DFT results

## Fe2Sr3B4C4AsP (No. 54)
r²SCAN results
unit-cell volume (60 atoms): 842.4 Å³